Simulation summary

With r2SCAN with the coupling to phonons, we obtain for Mo2V4C5 [C2/m, no. 12] (spin-orbit: if heavy) a Sommerfeld coefficient γ in r2SCAN, with any correction for spin-orbit coupling of 20.27 mJ/(mol K²).